Simulation summary

Cd4SnSiO8 (#10) / DFT (r2SCAN) / unit cell volume 165.1 Å³ / number of atoms in the cell 14
HfIr (#11) / DFT (r2SCAN) / unit cell volume (Z = 2) 70.52 Å³
orthorhombic CaBr2 / SCAN / unit cell volume (6 atoms) 195.7 Å³ / volume per atom 32.62 Å³
Mg2SSe (#115) / DFT-PBEsol / unit cell volume 97.15 Å³ / number of atoms in the cell 4